Q: What does DFT (r2SCAN) give for a RhYPO(100) slab (space group P4/nmm) (7.8 Å thick film)?
A: The surface energy is 1.3 J m⁻².

Q: What does DFT (r2SCAN) give for a Sc₂AsSe(101) slab (space group Imma)?
A: The surface energy is 0.6 J m⁻².

Q: What does r2SCAN+rVV10 give for a Tl₅Te₂Cl(110) slab (space group I4/mcm) (outermost layer half a plane of Tl₄Te₂, subsurface 2 Tl)?
A: The surface energy is 0.4 J m⁻².

Task: estimate the DFT (r2SCAN) result for the (213) surface of CaLa2Se4 (space group I-42d).
Answer: surface energy 0.6 J m⁻²

Task: estimate the DFT (r2SCAN) result for a Be₄FeNb(110) slab (space group F4̄3m).
Answer: surface energy 2.6 J m⁻²

Q: What does DFT (r2SCAN) give for a Zr₃ScN(310) slab (space group Pm3̄m)?
A: The surface energy is 1.9 J m⁻².

Q: What does r2SCAN+rVV10 give for a TeSe₄I(513̄) slab (space group C2/m) (remark: perhaps lowered by a distortion)?
A: The surface energy is 0.2 J m⁻².

Q: What does SCAN+rVV10 give for a Zn₂HgSSe₂(010) slab (space group Cm) (6.0 Å thick film) (remark: doubtful: it includes the strain energy of another functional's geometry)?
A: The surface energy is 0.5 J m⁻².

Task: estimate the DFT (r2SCAN) result for a GaCu₂Te₃(101) slab (space group Cc).
Answer: surface energy 0.4 J m⁻²

Task: estimate the DFT (r2SCAN) result for a Ti₂NaSe₃(0001) slab (space group P6₃/mmc).
Answer: surface energy 0.6 J m⁻²

Q: What does DFT (r2SCAN) give for a D019 Fe₃Ge(112̄0) slab (space group P6₃/mmc)?
A: The surface energy is 1.8 J m⁻².

Q: What does DFT (r2SCAN) give for an InFeMn₇Nb₃(0001) slab (space group P3m1)?
A: The surface energy is 1.7 J m⁻².

Q: What does DFT (r2SCAN) give for a ZnTi₂N(010) slab (space group Cmcm)?
A: The surface energy is 1.8 J m⁻².

Task: estimate the hybrid DFT (HSE06) result for the (100) surface of In3Ga2As2Sb3 (space group I-4m2) (8.7 Å film) (remark: doubtful: it includes the strain energy of another functional's geometry).
Answer: surface energy 0.4 J m⁻²

Q: What does r2SCAN+rVV10 give for the (001) surface of CuSi4O8N2Cl (space group P21/m)?
A: The surface energy is 0.1 J m⁻².

Task: estimate the DFT (r2SCAN) result for a K₂CuC₂O₆(010) slab (space group Fdd2) (outermost layer O, subsurface O, half a plane of C and KO).
Answer: surface energy 0.4 J m⁻²

Task: estimate the DFT (r2SCAN) result for the (201) surface of Nb36PtSi23 (space group Pmm2).
Answer: surface energy 2.4 J m⁻²

Q: What does DFT (r2SCAN) give for the (100) surface of Ni2Ge (space group Pnma) (no spin)?
A: The surface energy is 1.4 J m⁻².

Q: What does r2SCAN+rVV10 give for the (114) surface of Pt2CuAl (space group I4/mmm)?
A: The surface energy is 2.3 J m⁻².

Q: What does DFT (r2SCAN) give for a BiZnTi₆(111) slab (space group Pm3̄) (outermost layer half a plane of Zn, subsurface 3 Ti)?
A: The surface energy is 1.6 J m⁻².

Q: What does DFT (r2SCAN) give for a δ-Ni₂Si(101) slab (spin polarization neglected)?
A: The surface energy is 2.0 J m⁻².

Q: What does DFT (r2SCAN) give for an AgCu₄Sm(110) slab (space group F4̄3m)?
A: The surface energy is 1.5 J m⁻².

Task: estimate the r2SCAN+rVV10 result for the (110) surface of SnPo (space group Fm-3m).
Answer: surface energy 0.4 J m⁻²

Task: estimate the DFT (r2SCAN) result for a Li₄TeO₅(11̄3) slab (space group P1̄) (outermost layer Li₄TeO₅, subsurface Li₄TeO₅).
Answer: surface energy 1.1 J m⁻²

Task: estimate the DFT (r2SCAN) result for a β-Mo₂HfO₈(110) slab (space group C2/c).
Answer: surface energy 0.6 J m⁻²

Q: What does DFT-LDA give for a ZnCdMg₂O₄(112̄0) slab (space group P3m1) (8.3 Å thick film) (remark: doubtful: it includes the strain energy of another functional's geometry)?
A: The surface energy is 1.3 J m⁻².

Task: estimate the DFT (r2SCAN) result for an ABW-type LiZnPO₄·H₂O(110) slab (outermost layer H, subsurface O, half a plane of Li₂H₄, O, O, H and ZnPO₂).
Answer: surface energy 0.5 J m⁻²

Task: estimate the DFT (PBEsol) result for a MnPdCaGe₂(100) slab (space group I4̄m2) (6.2 Å thick film).
Answer: surface energy 1.3 J m⁻²

Q: What does DFT (r2SCAN) give for a Ni₂PrCaO₆(001) slab (space group Pmn2₁)?
A: The surface energy is 1.4 J m⁻².

Task: estimate the r2SCAN+U result for the (110) surface of Ce2NCl3 (space group Ibam) (ending in half a plane of Cl over Cl).
Answer: surface energy 0.4 J m⁻²

Q: What does DFT (r2SCAN) give for a Pt₄Ni(101) slab (space group I4/m)?
A: The surface energy is 1.9 J m⁻².

Task: estimate the DFT (r2SCAN) result for the (100) surface of In5PAs4 (space group Imm2) (6.4 Å film).
Answer: surface energy 0.6 J m⁻²